Calculated properties

Ba2RhO5 (Pnma) by r2SCAN -> E above hull 13 meV/atom, atomization energy per atom 4.90 eV per atom, theoretical density 6.36 g/cm³
EuSi2O2N2 (P1) by r2SCAN -> E above hull 0.0 meV/atom, atomization energy per atom 6.11 eV per atom, theoretical density 4.94 g/cm³
C6H16GeI2P2 (P-1) by r²SCAN+rVV10 -> E above hull 24 meV/atom, atomization energy per atom 3.84 eV per atom, theoretical density 2.39 g/cm³, formation enthalpy with spin-orbit coupling -0.219 eV per atom
PtGeS (Pca21) by r2SCAN -> E above hull 0.0 meV/atom, atomization energy per atom 4.85 eV per atom, theoretical density 9.70 g/cm³, formation enthalpy with spin-orbit coupling -0.665 eV per atom
Sb2P4O13 (C2/c) by r²SCAN+rVV10 -> E above hull 0.0 meV/atom, atomization energy per atom 5.12 eV per atom, theoretical density 3.71 g/cm³, formation enthalpy with spin-orbit coupling -2.122 eV per atom
ScMoO4Cl (C2/m) by r2SCAN -> E above hull 0.0 meV/atom, atomization energy per atom 5.82 eV per atom, theoretical density 3.01 g/cm³
Hg5Re2O10 (P21/c) by r²SCAN+rVV10 -> E above hull 0.0 meV/atom, atomization energy per atom 3.98 eV per atom, theoretical density 8.77 g/cm³, formation enthalpy with spin-orbit coupling -1.135 eV per atom
RbKNbCl6 (P-31c) by r²SCAN+rVV10 -> E above hull 74 meV/atom, atomization energy per atom 3.73 eV per atom, theoretical density 2.47 g/cm³
MgMn6Nb4O18 (P3) by r²SCAN+U -> E above hull 71 meV/atom, theoretical density 4.94 g/cm³
Mn3Fe4V6O24 (P-1) by r²SCAN+U -> E above hull 0.0 meV/atom, theoretical density 3.80 g/cm³
cubic CaTiO3 (Pm-3m) by r2SCAN -> E above hull 66 meV/atom, atomization energy per atom 6.44 eV per atom, theoretical density 3.95 g/cm³ [observed: CaTiO3 (perovskite, Pnma): density 4 g/cm³ (approximate)]
CuAu3Te2 (R-3m) by r²SCAN+rVV10 -> E above hull 88 meV/atom, atomization energy per atom 3.41 eV per atom, theoretical density 9.38 g/cm³, formation enthalpy with spin-orbit coupling 0.040 eV per atom
Sr4Ti3O10 (I4/mmm) by r2SCAN -> E above hull 0.0 meV/atom, atomization energy per atom 6.33 eV per atom, theoretical density 5.06 g/cm³
KAuZrSe3 (P21/m) by r²SCAN+rVV10 -> E above hull 7 meV/atom, atomization energy per atom 4.35 eV per atom, theoretical density 6.23 g/cm³, formation enthalpy with spin-orbit coupling -1.207 eV per atom
PbZrF6 (Cmme) by r2SCAN -> E above hull 0.0 meV/atom, atomization energy per atom 5.25 eV per atom, theoretical density 6.07 g/cm³, formation enthalpy with spin-orbit coupling -3.476 eV per atom [observed: density 5.9 g/cm³]
mullite-type BiMn2O5 by r²SCAN+U -> E above hull 0.0 meV/atom, theoretical density 7.08 g/cm³, formation enthalpy with spin-orbit coupling -1.750 eV per atom [observed: density 7.33 g/cm³ (pycnometry)]